At the PET-OMat-S (machine-learned potential) level, LiIrGa2 intermetallic (Fm-3m) shows a cell volume V of 227.3 Å³ and a number of formula units Z of 4. According to MACE-MPA-0 (machine-learned potential), PbGeO4 (Cmmm) has a cell volume V (Z = 2) of 145.6 Å³. According to SevenNet-0 (machine-learned potential), MgHg3STe3 (R3m) has a cell volume V (hexagonal axes, 24 atoms) of 813.7 Å³. According to SCAN, TmAu3 intermetallic (Pmmn) has a cell volume V of 149.4 Å³ and a number of atoms in the cell of 8.